| Crystal | Symmetry | System | Functional | Maximum first-shell bond length around phosphorus [Å] | Average strain perpendicular to the loading direction [%] |
|---|---|---|---|---|---|
| PdP2 (palladium diphosphide) | No. 15 | uniaxial strain ε = -1.6% along [001] | hybrid DFT (HSE06) | 2.334 | 0.449 |